Computed values

| Formula | Symmetry | Case | Theory | Remark | Result |
|---|---|---|---|---|---|
| Al22.2B20.5O43.5N13.7 glass | - | - | r2SCAN with HSE06's shift | a learned potential made the glass | calculated Tauc gap 5.42 eV; refractive index at 633 nm 1.705 |
| orthorhombic NiCoF4 | Cmmm, no. 65 | T = 300 K | r2SCAN+U | - | frequency below which heat is carried in 100 nm grains (50%) 116 cm-1; frequency below which heat is carried in 100 nm grains (90%) 238 cm-1 |
| monoclinic Sc2W2C3 | C2/m, no. 12 | - | r2SCAN | - | reflectance (450 nm) 44 %; reflectance (550 nm) 48 %; reflectance (633 nm) 46 %; reflectance (650 nm) 46 % |
| monoclinic RhAg2Ga8 | C2/m, no. 12 | - | r2SCAN | - | formation energy -0.11 eV per atom |
| L12 Fe3Ga | Pm-3m | -2% biaxial strain in the (001) plane | HSE03 | - | lowest optical phonon at the zone centre (negative if imaginary) 179.1 cm⁻¹ |
| orthorhombic La3AuSi3 | Imm2, no. 44 | - | r2SCAN | - | nearest neighbours (Au–Si) 2.45 Å; nearest neighbours (Si–Si) 2.49 Å; nearest neighbours (La–Si) 3.16 Å |
| triclinic Ba4Te2PS7 | P1, no. 1 | well-separated dopants | B1WC | - | calculated widest gap near the Fermi level 1.462 eV; calculated gap between filled and empty levels 1.462 eV |
| tetragonal La5Rh15B4 | P4/mmm, no. 123 | - | r2SCAN | - | states at the Fermi level per eV per atom of its element (La 5d) 0.20; states at the Fermi level per eV per atom of its element (La 4f) 0.021; states at the Fermi level per eV per atom of its element (Rh 4d) 1.02; states at the Fermi level per eV per atom of its element (B 2p) 0.13 |